First-principles data

Crystal	Space group	Case	Method	Mean linear thermal expansion from 300 K to 1600 K in dynamics under a universal potential [10⁻⁶/K]
TiGe	Pnma	temperature: 1600	PET-MAD, by classical dynamics	13.4